Within r2SCAN+U, Li2FeTiO4 (Cc) is found to have a magnetic moment per atom of 0.00 μ_B/atom.
Within r²SCAN, FeAu2CrS4 (P-3m1) is found to have a magnetic moment per atom of 0.00 μ_B/atom.
scacchite (manganese chloride) (R-3m) was studied in LAK, where its magnetic moment per atom equals 1.67 μ_B/atom.
Ba2IrO4 (I41/acd) was studied in r²SCAN, where its magnetic moment per atom equals 0.14 μ_B/atom.
Li2NiCoF6 (R3) was studied in r2SCAN+U, where its magnetic moment per atom equals 0.10 μ_B/atom.
Within GGA-PBEsol, Y2Zr6N7 (Fm-3m) is found to have a magnetic moment per atom of 0.00 μ_B/atom.
Within BLYP, double perovskite Sr2InReO6(010) (11.5 Å film) is found to have a magnetic moment per atom of 0.20 μ_B/atom.
MnLi5 (Cmmm) was studied in r2SCAN+rVV10 (remark: not the ground state), where its magnetic moment per atom equals 0.72 μ_B/atom.
Na2VCl6 (P2_1/c) was studied in r2SCAN+U, where its magnetic moment per atom equals 0.11 μ_B/atom.
Mg7Ge9O24 (P2) was studied in r²SCAN, where its magnetic moment per atom equals 0.00 μ_B/atom.
Sc4CoCu3 (P4/mmm) (-3.6% biaxial strain in the (001) plane) was studied in GGA-PBEsol, where its magnetic moment per atom equals 0.03 μ_B/atom.
Within r2SCAN+U, RbCu2H3Se2O10 (C2/m) is found to have a magnetic moment per atom of 0.11 μ_B/atom.
Within r²SCAN, Hf4FeZn3 (P4/mmm) is found to have a magnetic moment per atom of 0.00 μ_B/atom.
Within r2SCAN+U, Co3AsO8 (C2/m) is found to have a magnetic moment per atom of 0.00 μ_B/atom.
Within r2SCAN+rVV10, wurtzite mercuric sulfide is found to have a magnetic moment per atom of 0.00 μ_B/atom.
Within r2SCAN+rVV10, K2Pa2UTe6 (C2/m) is found to have a magnetic moment per atom of 0.55 μ_B/atom.